First-principles data

BeFe2Si (P4/mmm) / HSE (remark: doubtful: it relaxed to a cell whose proportions differ from the given one's by over 8%) / unit-cell volume 44.84 Å³ / number of atoms in the cell 4
Br2HK (I4/mcm) / GGA-PBEsol / conventional cell volume (16 atoms) 433.7 Å³
2H ε-gallium selenide / PBE+D3(BJ) / volume of the conventional unit cell 196.3 Å³ / number of formula units Z 4 / volume per atom 24.54 Å³
Al3AsPSb (P3m1) / PET-OMat-S (machine-learned potential) / unit cell volume (Z = 1) 148.0 Å³